Computed values

Q: What does PET-OMat-S (machine-learned potential) give for MoLuO$_{4}$ (C2/c)?
A: The cell volume V (24 atoms) is 285.1 Å³.

Q: What does PET-MAD-S 1.6 (machine-learned potential) give for Al$_{5}$Ag$_{3}$ (Cm)?
A: The cell volume V (16 atoms) is 261.6 Å³ and the volume per atom is 16.35 Å³.

Q: What does r²SCAN give for Lu3Mn2CoSi3 (P4/nmm)?
A: The cell volume V (Z = 2) is 312.1 Å³ and the volume per atom is 17.34 Å³.

Task: estimate the r²SCAN result for Nb5N2 (C2/c).
Answer: cell volume V (Z = 4) 401.2 Å³ and volume per atom 14.33 Å³